Simulation summary

r²SCAN run on EuV2O6(IO3) [Pbcm], 151Eu Mössbauer spectrum finished: δ(Eu) relative to EuF3 = 0.7 mm/s